| compound | functional | remark | result |
|---|---|---|---|
| tetragonal AlGaAs$_2$(112) [zincblende (110)]/tetragonal Ga$_2$AsP(100) [zincblende (110)] stack, coincidence cell 2 | r²SCAN+rVV10 | - | reversible work per unit area to separate the interface into two free surfaces 1.98 J/m2; shortest cross-interface distance d$_{min}$ 2.36 Å; interface dipole Δ -0.06 eV |
| cubic ZrC(100)/hexagonal Pt$_2$Ge(10$\bar{1}$1) stack | r²SCAN+rVV10 | - | work per unit area to separate the interface into two free surfaces 3.11 J/m2; shortest film–substrate distance 2.00 Å; contact potential -0.929 eV |
| bcc Cs(111)/hexagonal ZrB$_2$(0001) stack, coincidence cell 3 | r²SCAN+rVV10 | - | work per unit area to separate the interface into two free surfaces 1.88 J/m2; shortest film–substrate distance 3.04 Å; contact potential -4.15 eV |
| monoclinic Ni$_3$Sn$_4$(20$\bar{1}$)/hexagonal NbB$_2$(10$\bar{1}$1) stack | r²SCAN+rVV10 | - | work per unit area to separate the interface into two free surfaces 2.38 J/m2; shortest film–substrate distance 2.00 Å; contact potential -0.0177 eV |
| tetragonal W$_2$B(001)/tetragonal K$_2$MgH$_4$(001) stack | r²SCAN+rVV10 | this method failed a lab check: work of separation | work per unit area to separate the interface into two free surfaces 0.852 J/m2 |
| cubic CdSe(100)/orthorhombic OsP$_2$(101) stack | r²SCAN+rVV10 | - | work per unit area to separate the interface into two free surfaces 1.47 J/m2; shortest film–substrate distance 2.27 Å; interface dipole Δ 0.977 eV |
| I-42d ZnGeAs2(101) on I-42d CdSiAs2(101), fit 2 | r²SCAN+rVV10 | - | reversible work per unit area to separate the interface into two free surfaces 1.57 J/m2; shortest cross-interface distance d$_{min}$ 2.37 Å; interface dipole Δ 0.23 eV |
| cubic Laves phase PrMg$_2$(111)/cubic HfO$_2$(111) stack | r²SCAN+rVV10 | this method failed a lab check: work of separation | work per unit area to separate the interface into two free surfaces 1.28 J/m2 |
| tetragonal AlGaAs$_2$(100) [zincblende (110)]/rhombohedral BaTiF$_6$(11$\bar{2}$0) stack | r²SCAN+rVV10 | - | work per unit area to separate the interface into two free surfaces 0.280 J/m2; shortest film–substrate distance 1.83 Å; interface dipole Δ 0.620 eV |
| cubic TmMg(100)/tetragonal Nd$_2$O$_2$Te(102) stack | r²SCAN+rVV10 | this method failed a lab check: work of separation | work per unit area to separate the interface into two free surfaces 1.49 J/m2 |
| fcc Cu(111)/orthorhombic Te$_2$SO$_7$(010) stack | r²SCAN+rVV10 | this method failed a lab check: work of separation | work per unit area to separate the interface into two free surfaces 0.179 J/m2 |
| rhombohedral Bi(01$\bar{1}$2)/orthorhombic Si$_2$CN$_4$(100) stack | r²SCAN+rVV10 | this method failed a lab check: work of separation | work per unit area to separate the interface into two free surfaces 0.558 J/m2 |